compound	symmetry	case	theory	remark	result
rhombohedral Al4PS3Cl3	R-3m	-	hybrid DFT (HSE06)	-	calculated Eg (direct) 3.15 eV
cubic MgIr	Pm-3m	-	DFT (r2SCAN)	-	5d-projected electron count per Ir site in the occupied bands 8.5; centroid of the occupied Ir 5d PDOS (EF = 0) -1.95 eV
rhombohedral TiNb3O6	R-3	nitrogen replacing oxygen (N(O)), at (0.03, 0.21, 0.67), Wyckoff 18f, defect E_form minimized over allowed chemical potentials	r2SCAN with HSE06 band edges	-	energy of defect formation with the Fermi level at the gap centre 0.87 eV
Cu2MgTiSe4	I-42m	-	DFT (r2SCAN)	signs depend on the cell's orientation	e14 coefficient 0.00 C/m²; e36 coefficient -0.18 C/m²